{"formula": "tetragonal Ge2O8PaY", "sg": "I-4m2", "xc": "r2SCAN", "elastic stiffness C11 [GPa]": 309, "elastic stiffness C12 [GPa]": 70.5, "elastic stiffness C13 [GPa]": 120, "elastic stiffness C33 [GPa]": 375, "elastic stiffness C44 [GPa]": 65.3, "elastic stiffness C66 [GPa]": 26.3}
{"formula": "monoclinic SiSnTi4", "sg": "C2/m", "xc": "PBEsol", "DOS within ~0.2 eV of E_F [states/eV per atom]": 0.801, "Voigt–Reuss–Hill shear modulus [GPa]": 55.58, "Young's modulus (Voigt–Reuss–Hill average) [GPa]": 146.5, "orientationally averaged unscreened plasma frequency [eV]": 2.836, "⟨ρλ⟩ (orientational average) [10⁻¹⁶ Ω m²]": 17.35, "Poisson's ratio from the Hill-averaged bulk and shear moduli": 0.318}
{"formula": "Cs2ZnPdCl6", "sg": "I4/mmm", "xc": "r2SCAN+rVV10", "volume per atom [Å3/atom]": 26.9}
{"formula": "TiV3In2Si2", "sg": "P3m1", "xc": "r2SCAN", "crystallographic density D_x [g cm⁻³]": 5.835, "mean nearest-neighbour distance [Å]": 2.500, "lattice constant a [Å]": 3.364, "c-axis lattice parameter [Å]": 14.13, "average distance from the Si site to its 6 nearest neighbors [Å]": 2.385}
{"formula": "Ni2In-type CoGeMn", "case": "-3% strain applied along the [11-20] axis", "xc": "r2SCAN", "wavenumber of the lowest-lying optical phonon at the Brillouin zone centre (negative if imaginary) [cm-1]": -78.07}
{"formula": "tetragonal NiSbV", "sg": "P4/nmm", "xc": "r2SCAN + SOC", "V orbital moment for magnetization along the c axis [μ_B]": -0.017, "orbital magnetic moment of vanadium with spins along the a axis [μ_B]": -0.014}
{"formula": "rutile SnO2", "sg": "P42/mnm", "case": "C on O's site", "xc": "PBE0", "metastable (0/-) acceptor level above the valence band [eV]": 2.49}
{"formula": "amorphous indium tin tungsten oxide (In0.7Sn0.18W0.12O1.77)", "xc": "r2SCAN+rVV10", "remark": "a learned potential made the glass", "dens. [g cm⁻³]": 7.017, "Young's modulus [GPa]": 107.907, "avg. CN of cations": 5.823, "mean bond distance [Å]": 2.117, "formation energy E_f [eV per atom]": -1.865}
{"formula": "triclinic AuBr6CsCu", "sg": "P1", "xc": "r2SCAN+rVV10", "distance to the convex hull [meV per atom]": 64, "atomisation energy per atom [eV per atom]": 2.62, "crystallographic density D_x [g cm⁻³]": 4.97, "formation energy E_f calculated with spin–orbit coupling (SOC) [eV per atom]": -0.664}
{"formula": "Tl2HgVCl6", "sg": "I4/m", "xc": "r2SCAN+U+rVV10", "hole effective density of states (Nv) at 300 K [cm⁻³]": 3.7e+20, "VB1–VB2 splitting in the spin channel of the VBM [eV]": 0.00, "E_VBM − E_VBM(opposite spin) [eV]": 1.72}
{"formula": "Cr2Ni9Ga", "sg": "P4/mmm", "xc": "r2SCAN", "3d orbital population per Cr atom (occupied states)": 5.1, "normalized first moment of the occupied Cr 3d projected density of states about E_F [eV]": -2.47, "3d orbital population per Ni atom (occupied states)": 8.8, "normalized first moment of the occupied Ni 3d projected density of states about E_F [eV]": -2.10, "4s orbital population per Ga atom (occupied states)": 1.3, "normalized first moment of the occupied Ga 4s projected density of states about E_F [eV]": -7.59}
{"formula": "hexagonal CaNi6Si4", "sg": "P-6m2", "xc": "r2SCAN", "remark": "metallic, and in good metals electrons carry most of the heat", "electronic contribution to the thermal conductivity at 300 K (Wiedemann–Franz law) [W/(m K)]": 29, "B/G": 2.38, "longitudinal acoustic velocity [km s⁻¹]": 6.63, "transverse sound velocity [km s⁻¹]": 3.44, "mean sound velocity v_m [km s⁻¹]": 3.85, "T_D [K]": 494, "κ_min [W/(m K)]": 1.4}
{"formula": "orthorhombic In2RhY", "sg": "Cmcm", "xc": "r2SCAN", "resistivity–mean free path product along the worst axis [×10⁻¹⁶ Ω m²]": 16.6}
{"formula": "tetragonal MnNb2Ta", "sg": "I4/mmm", "xc": "r2SCAN", "plasma frequency [eV]": 6.22, "root-mean-square Fermi velocity [×10⁵ m/s]": 6.01, "product of resistivity and mean free path [×10⁻¹⁶ Ω m²]": 8.06, "ħω_p,min [eV]": 4.70, "ω_p,max [eV]": 6.86, "product of bulk resistivity and mean free path (ρ_0λ) along the optimal axis [×10⁻¹⁶ Ω m²]": 6.70}
{"formula": "tetragonal Bi4SeY5", "sg": "I4/m", "xc": "LDA", "remark": "doubtful: it includes the strain energy of another functional's geometry", "E_f [eV per atom]": -1.18}
{"formula": "2H-tungsten(IV) selenide", "case": "complex formed by selenium-site chlorine and hydrogen in an interstitial position (Cl_Se–H_i)", "xc": "r2SCAN", "association energy for Cl_Se^{+} + H_i^{+} -> (Cl_Se-H_i)^{2+} (> 0 is attractive) [eV]": -0.46, "association energy for Cl_Se^{+} + H_i^{0} -> (Cl_Se-H_i)^{+} (> 0 is attractive) [eV]": 0.13}
{"formula": "tetragonal Al2BGaN4", "sg": "I-42m", "case": "pressure: 3 GPa", "xc": "PBEsol", "wavenumber of the lowest-lying optical phonon at the Brillouin zone centre (negative if imaginary) [cm-1]": 265.3, "one-third of the trace of the high-frequency dielectric tensor": 5.191, "Tr(κ_L)/3 at 300 K [W/(m K)]": 81.74, "κ_ph(300 K) perpendicular to the c axis [W/(m K)]": 86.41, "c-axis phonon thermal conductivity κ_ph at T = 300 K [W/(m K)]": 72.39, "isotopically pure lattice thermal conductivity κ_pure at 300 K, averaged over x, y and z [W/(m K)]": 85.32}
{"formula": "monoclinic AuCa8Ga2", "sg": "C2/m", "xc": "r2SCAN", "volume per atom [Å3/atom]": 30.6}
{"formula": "tetragonal As4GeSi2", "sg": "I-42m", "xc": "r2SCAN", "electric field gradient V_zz at As [×10²¹ V/m²]": -12.8, "EFG asymmetry parameter η at the As site": 0.28, "absolute value of the nuclear quadrupole coupling constant of arsenic [MHz]": 96.0, "highest-frequency As NQR line [MHz]": 48.7}
{"formula": "1T-SSeSn", "xc": "r2SCAN+rVV10 and r2SCAN", "electron Fröhlich coupling constant": 0.737, "electron polaron stabilization energy [meV]": 23, "m*_pol (electron) [m0]": 0.43, "mean energy of the longitudinal polar phonons [meV]": 30}
{"formula": "monoclinic Mo4N3", "sg": "C2/m", "xc": "PET-MAD-S 1.6 (machine-learned potential)", "wavenumber of the lowest-lying optical phonon at the Brillouin zone centre (negative if imaginary) [cm-1]": 153.9}
{"formula": "orthorhombic BiCuNiSe3", "sg": "P212121", "xc": "r2SCAN", "electric field gradient V_zz at Bi [×10²¹ V/m²]": -24.3, "EFG asymmetry parameter η at the Bi site": 0.99, "absolute value of the nuclear quadrupole coupling constant of bismuth [MHz]": 248, "highest-frequency Bi NQR line [MHz]": 37.8, "electric field gradient V_zz at Cu [×10²¹ V/m²]": 2.62, "EFG asymmetry parameter η at the Cu site": 0.10}
{"formula": "rhombohedral OPTbZn", "sg": "R-3m", "xc": "HSE06", "remark": "4f levels left out", "computed E_g^dir [eV]": 2.09}
{"formula": "orthorhombic CaCuSScTe2", "sg": "Cmcm", "xc": "r2SCAN", "B/G": 1.69, "longitudinal acoustic velocity [km s⁻¹]": 4.39, "transverse sound velocity [km s⁻¹]": 2.52, "mean sound velocity v_m [km s⁻¹]": 2.80, "T_D [K]": 291, "κ_min [W/(m K)]": 0.64}